DFT results

At the r²SCAN+rVV10 with HSE06 band edges level, Sm_Zn in MgZnTe₂ (I4̄2d) (remark: further charges may be stable) shows an unpaired electron count excluding 4f shells at charge +1 of 0.00 and an unpaired electron count excluding 4f shells at charge 0 of 1.

According to PBEsol, CsAlSi (P6̄m2) has a min. optical phonon freq. at Γ (imag. as negative) of 71.84 cm⁻¹.

At the r²SCAN level, Sc₇O₃N₄ (R3) shows a volume per atom of 11 Å3/atom.

According to MACE-MPA-0 (machine-learned potential), Cd₅STe₄ (Imm2) has a volume per atom of 34 Å3/atom.

At the r²SCAN with HSE06 band edges level, Asᵢ in SrZn₂As₂ (P3̄m1) (remark: further charges may be stable) shows a (+1/-1) transition level above the valence band of 0.55 eV and a (+1/-1) transition level below the conduction band of 0.59 eV.

According to r²SCAN+rVV10 with HSE06 band edges, S_O in C₉H₇NO₄Zn (C2/c) (8f site at (0.21, 0.01, 0.3)) has a number of unpaired electrons in the +1 charge state of 1 and a number of unpaired electrons in the 0 charge state of 0.00.

At the r²SCAN+U+rVV10 level, C4H20MnN2O10S2 (P-1) shows an energy above the convex hull of 105 meV/atom and a volumetric mass density of 1.91 g/cm3.

According to r²SCAN, Ni5AuZn6 (Cmmm) has a product of resistivity and electron mean free path along the least favourable axis of 14.2 ×10⁻¹⁶ Ω m².

At the r²SCAN+rVV10 level, Hg₂CdTeSe₂ (Cmc2₁) shows a vibrational free energy at 50 K of 16 meV/atom, a vibrational free energy at 100 K of 5 meV/atom, a vibrational free energy at 200 K of -30 meV/atom, a vibrational free energy at 298 K of -76 meV/atom, a vibrational free energy at 600 K of -264 meV/atom and a vibrational free energy at 1000 K of -573 meV/atom.

According to HSE06, AsPO₄ (Pnma) has a high-frequency dielectric constant ε∞ of 3.14, a refractive index of 1.77, a linear birefringence of 0.104, a normal-incidence reflectance below the band gap of 0.077 and an electronic part of the polarisability (αel) of 7.38 Å³ per formula unit.

According to r²SCAN+U, SrV3O8 (C2/m) has a shortest V–O distance of 1.65 Å and a shortest Sr–O distance of 2.56 Å.

According to r²SCAN+D3(BJ)-ATM+SOC, Sc₄SnBiTe₂ (P2/m) (remark: doubtful: it includes the strain energy of another functional's geometry) has a formation energy from the elements of -1.1 eV atom⁻¹.

According to r²SCAN+rVV10, CuZn(110)/ML MoSe₂ has a rigid work of separation of 0.707 J/m2, a monolayer–substrate separation of 2.615 Å, a WF of the contact of 4.821 eV and a shift of the vacuum level caused by the 2D overlayer of -0.410 eV.

According to r²SCAN+rVV10, Rb₃Ag₂Cl₅ (Immm) has a Bader volume averaged over Rb sites of 26.4 Å³, a Bader volume averaged over Ag sites of 21.5 Å³ and a Bader volume averaged over Cl sites of 29.7 Å³.

According to HSE06 with spin–orbit coupling, BiAuOS (C2/m) has an undoped electrical conductivity over relaxation time at 300 K of 0.73 ×10¹⁸ per Ω m s, an undoped electrical conductivity over relaxation time at 600 K of 2.6 ×10¹⁸ per Ω m s and an undoped electrical conductivity over relaxation time at 900 K of 5.0 ×10¹⁸ per Ω m s.

According to r²SCAN+rVV10, amorphous C52Si24N14O10 at 2.413 g/cm³ (remark: a learned potential made the glass) has a minimum thermal conductivity κ_min at 300 K from the Cahill model of 1.5 W/m-K, a high-temperature minimum thermal conductivity (Cahill model) of 2.3 W/m-K, a longitudinal sound speed cL of 9.50 km s⁻¹ and a transverse sound speed cT of 5.54 km s⁻¹.

At the SevenNet-0 (machine-learned potential) level, LiGaSSe (I2₁2₁2₁) ((010) biaxial strain, ε = -2%) (remark: without LO-TO splitting) shows a maximum zone-center phonon frequency (no LO-TO splitting) of 309 cm⁻¹.

According to r²SCAN, CaPt4P6 (C2/c) has an E_coh (SOC) of 4.83 eV atom⁻¹.

At the r²SCAN level, WFe₅Pt₆ (Cmmm) shows a product of resistivity and electron mean free path along the least favourable axis of 14.0 ×10⁻¹⁶ Ω m² and a spin polarization of the current of -1 %.

According to r²SCAN, Y₈P₃NSe₃ (R3̄m) has an absorption cross section per particle volume (C_abs/V) for a small sphere immersed in water, 400 to 700 nm of 17 μm²/μm³ and an absorption cross section per particle volume (C_abs/V) for a small sphere immersed in water, 700 to 1350 nm of 15 μm²/μm³.

According to r²SCAN, Ta_Ti in L12 TiPt₃ (Pm3̄m) (1 in every 8 substituted) has an energy of substitution of 1.1 eV.

At the r²SCAN level, L12 Pt₃Ga (Pm3̄m) shows a shear modulus of 87.4 GPa, an elastic modulus (E) of 234 GPa, a transverse contraction ratio of 0.34, a volumetric mass density of 18.2 g/cm3, a K of 241 GPa and a universal anisotropy factor AU of 0.16.

According to HSE06, Mn₄OF₆ (P4₂/nmc) has a size of the largest magnetic moment inside any manganese atomic sphere of 4.19 μ_B.

At the r²SCAN level, CaCuAs₂O₇ (P2₁/c) shows a u_rms(Ca) along a at 298 K of 0.090 Å, a square root of the b-axis mean-square displacement of Ca at 298 K of 0.084 Å, a √⟨u_c²⟩ of Ca at 298 K of 0.110 Å, a u_rms(Cu) along a at 298 K of 0.079 Å, a square root of the b-axis mean-square displacement of Cu at 298 K of 0.076 Å and a √⟨u_c²⟩ of Cu at 298 K of 0.085 Å.